crystal & symmetry & functional & result \\
\hline
Cr$_4$RuIr & F-43m & DFT-r2SCAN & unit cell volume 290.4 Å³; number of atoms in the cell 24; volume per atom 12.10 Å³ \\
LaCN$_2$Br & P2$_1$/m & DFT-r2SCAN & unit cell volume (10 atoms) 170.4 Å³ \\
InGa4Bi5 & I-4m2 & DFT-HSE06 & volume of the conventional unit cell (20 atoms) 665.9 Å³; volume per atom 33.30 Å³ \\
V$_2$GaC & R3m & DFT-r2SCAN & cell volume V (hexagonal axes) 141.0 Å³; number of atoms in the cell 12 \\
L12 Pt$_3$Ti & Pm-3m & PET-MAD-S 1.6 (machine-learned potential) & unit cell volume (4 atoms) 60.15 Å³; volume per atom 15.04 Å³ \\
WPt$_7$ & Fm-3m & EAM (force field) & unit-cell volume (32 atoms) 491.2 Å³; volume per atom 15.35 Å³ \\
CdBePH & P3m1 & DFT-PBEsol & unit cell volume (Z = 1) 51.53 Å³ \\
MgZn4Te5 & P3m1 & r²SCAN+rVV10 & cell volume (20 atoms) 582.6 Å³ \\